Co1 Ni1 Zn2 (#65) by r²SCAN -> colour CIELAB (L*) 81, colour CIELAB (a*) 0.00, colour CIELAB (b*) 5, colour CIELAB (C*) 5